Computed values

| formula | symmetry | functional | result |
|---|---|---|---|
| rhombohedral SrPdZn2 | R3m | r2SCAN | incompressibility 55 GPa |
| tetragonal LaRuAl5 | P4/mmm | r2SCAN | shear modulus 66.2 GPa; tensile modulus 159 GPa; transverse contraction ratio 0.20; theoretical density 4.56 g cm⁻³; bulk modulus (K) 89.9 GPa; universal anisotropic index 0.05 |
| monoclinic Ca3IrO6 | P21/c | HSE06 | high-frequency dielectric constant ε_∞ 4.89; refractive index n 2.21; linear birefringence 0.075; sub-bandgap reflectance 0.142; electronic part of the polarisability (α_el) 17.2 Å³ per formula unit |
| rhombohedral BaCaSbBr | R-3m | PET-OMat-S (machine-learned potential) | lowest Γ-point phonon frequency excluding acoustic modes (imaginary reported as negative) 41.12 1/cm; lattice thermal conductivity at 300 K, averaged over x, y and z 0.876 W m-1 K-1; κ_L (⊥ c, 300 K) 0.907 W m-1 K-1; c-axis lattice thermal conductivity at 300 K 0.814 W m-1 K-1; average lattice thermal conductivity of the isotopically pure crystal at 300 K 0.879 W m-1 K-1 |